First-principles data

Ag2Cu3AuSn2 [Pm, #6] by DFT-PBEsol → volume of the conventional unit cell (Z = 1) 129.0 Å³